Task: estimate the r2SCAN meta-GGA result for C14 Laves phase Co<sub>2</sub>Ta (300 K) (remark: metallic, and in good metals electrons carry most of the heat; the lattice part leaves out scattering by electrons, so may be too high).
Answer: a-axis lattice thermal conductivity of a single 100 nm grain 5.4 W/m-K, phonon thermal conductivity in the b direction inside one 100 nm grain 5.4 W/m-K and κ<sub>L</sub> along c in a single 100 nm grain 5.9 W/m-K

Q: What does r²SCAN+rVV10 give for Zn<sub>2</sub>CdMgSe<sub>4</sub> in I-42m, No. 121?
A: The m<sub>e</sub>* in the ab plane is 0.15 m_e and the effective electron mass in the c direction is 0.16 m_e.

Q: What does DFT (PBEsol) give for Sn<sub>3</sub>SiC in Ima2, No. 46?
A: The N(E) within ~0.2 eV of E<sub>F</sub> is 0.359 states/eV per atom.

Task: estimate the r2SCAN meta-GGA result for Sn<sub>2</sub>Pd<sub>4</sub>Sr<sub>3</sub> in C2/m, No. 12.
Answer: perceptual lightness L* 78, CIELAB a* 2, b* (CIELAB color) 11 and C*<sub>ab</sub> 12

Q: What does PET-OMat-S (machine-learned potential) give for AlTiGe in P-62m, No. 189 (remark: without LO-TO splitting)?
A: The top zone-centre optical mode is 331 cm^-1.

Task: estimate the SCAN result for eulytite-type Bi<sub>4</sub>Ge<sub>3</sub>O<sub>12</sub>.
Answer: formation energy from the elements -1.50 eV per atom

Task: estimate the r2SCAN meta-GGA result for K4BaU3O12 in Im-3m.
Answer: DOS effective mass m<sub>d</sub>* of the conduction band 21 m_e, conduction-band effective DOS at 300 K 2.3e+21 cm^-3, gap to the next-higher conduction band 0.00 eV, valence-band hole effective mass 1.8 m_e, m<sub>dh</sub>* 5.3 m_e and valence-band effective DOS at 300 K 3e+20 cm^-3

Q: What does r2SCAN meta-GGA give for Mo<sub>9</sub>Se<sub>11</sub> in P6<sub>3</sub>/m, No. 176 (600 K)?
A: The frequency ω at which the normalized cumulative κ<sub>L</sub> of 100 nm grains reaches 50% is 29 cm^-1 and the frequency ω at which the normalized cumulative κ<sub>L</sub> of 100 nm grains reaches 90% is 58 cm^-1.

Task: estimate the r²SCAN+rVV10 result for SnBi<sub>2</sub>S<sub>4</sub> in R-3m, No. 166.
Answer: 3p-projected electron count per S site in the occupied bands 4.6 and band center ε_3p − E<sub>VBM</sub> of occupied S states -2.80 eV

Q: What does r²SCAN+U give for Nb<sub>3</sub>TiO<sub>6</sub> in R-3, No. 148 (600 K)?
A: The lattice component of thermal conductivity (κ<sub>l</sub>) is 5.6 W/m-K, the phonon thermal conductivity of the isotopically pure crystal is 5.6 W/m-K, the κ<sub>L</sub> at 100 nm grain size is 3.7 W/m-K, the lattice thermal diffusivity is 1.9 mm²/s, the isochoric volumetric heat capacity is 2.93 MJ/(m³ K) and the anharmonic phonon linewidth as a percentage of phonon frequency (weighted by heat capacity) is 2.6.

Task: estimate the r²SCAN+rVV10 result for AlICl6 in P21.
Answer: principal component of the electric field gradient at the aluminum site -1.84 ×10²¹ V/m², electric field gradient asymmetry η at the aluminum nucleus 0.73, Al quadrupolar coupling magnitude 6.52 MHz, maximum aluminum nuclear quadrupole resonance (NQR) frequency 1.80 MHz, principal component of the electric field gradient at the iodine site -177 ×10²¹ V/m² and electric field gradient asymmetry η at the iodine nucleus 0.11

Q: What does r2SCAN meta-GGA give for P<sub>2</sub>Te<sub>2</sub>O<sub>9</sub>(131) in Cc, No. 9?
A: The surface energy σ is 0.75 J/m^2.

Task: estimate the r²SCAN+rVV10 result for BaLaBi in I4/mmm.
Answer: total DOS at the Fermi energy calculated with SOC 0.82 per eV per atom

Task: estimate the r2SCAN meta-GGA result for Ga<sub>6</sub>ScY in P-6m2, No. 187.
Answer: bulk resistivity times mean free path along the axis where the product is largest 27.6 ×10⁻¹⁶ Ω m²

Q: What does r²SCAN+SOC give for CuScZrSe4 in Imma (remark: The undoped crystal's own electrons and holes change the coefficient by 10 μV/K or more up to 10¹⁹ per cm³ at 300 K, up to 10²⁰ at 600 K and up to 10²⁰ at 900 K, and the second set's often at heavier doping and lower temperature too. Those values, of which some even have their sign reversed, hang on the overlap, and on giving electrons and holes the same relaxation time. r2SCAN can close a real gap. HSE06 gives these bands a gap of 0.31 eV)?
A: The thermoelectric power of the undoped crystal at 300 K with density-of-states scattering is -45 uV/K, the thermoelectric power of the undoped crystal at 600 K with density-of-states scattering is -55 uV/K and the thermoelectric power of the undoped crystal at 900 K with density-of-states scattering is -47 uV/K.

Task: estimate the r2SCAN meta-GGA result for NbScGe in I4/mmm, No. 139 (remark: the magnetic order is undecided).
Answer: net magnetization 0.00 Bohr magnetons per atom